{"formula": "strontium fluorapatite (Sr₅(PO₄)₃F)", "case": "300 K", "xc": "r2SCAN", "lattice thermal conductivity [W/(m·K)]": 1.4, "lattice thermal conductivity κl in the absence of isotopic disorder [W/(m·K)]": 1.4, "lattice thermal conductivity at a grain size of 100 nm [W/(m·K)]": 1.2, "thermal diffusivity due to phonons [mm²/s]": 0.65, "ρc_v [MJ/(m³ K)]": 2.09, "anharmonic phonon line width in % of frequency (heat-capacity-weighted average)": 5.1, "expt.": "thermal conductivity = 2 W/(m K) (single crystal)"}